{"compound": "Al2InGa3As6", "space_group": "P31m", "method": "SevenNet-l3i5+D3(BJ) (machine-learned potential)", "conventional cell volume [Å³]": 285.3, "number of formula units Z": 1}
{"compound": "VN", "space_group": "P6₃/mmc", "method": "PBE", "conventional cell volume [Å³]": 34.77, "number of atoms in the cell": 4}
{"compound": "Zr2CoAs", "space_group": "Amm2", "method": "r2SCAN", "conventional cell volume (8 atoms) [Å³]": 142.5}
{"compound": "Al₂Ni", "space_group": "P3̄m1", "method": "PBEsol", "conventional cell volume (Z = 1) [Å³]": 40.62}